When Rh2CuInB (space group P4/mmm, no. 123) is calculated with DFT-r2SCAN, the states at the Fermi level per eV per atom of its element (Rh 4d) is 0.29, the states at the Fermi level per eV per atom of its element (Cu 3d) is 0.089, the states at the Fermi level per eV per atom of its element (In 5s) is 0.022, the states at the Fermi level per eV per atom of its element (In 5p) is 0.20 and the states at the Fermi level per eV per atom of its element (B 2p) is 0.18.